Calculated properties

* yttrium dioxymonocyanamide (P3̄m1): r2SCAN volume of the conventional unit cell (7 atoms) 97.37 Å³, volume per atom 13.91 Å³
* K3ScSb2 (Ibam): r²SCAN+rVV10 volume of the conventional unit cell 940.1 Å³, number of atoms in the cell 24
* CsLuS₂ (R3̄m): r2SCAN volume of the conventional unit cell (hexagonal axes) 334.9 Å³, number of atoms in the cell 12
* AuCu₄ (I4/m): r²SCAN+rVV10 volume of the conventional unit cell 125.7 Å³, number of formula units Z 2, volume per atom 12.57 Å³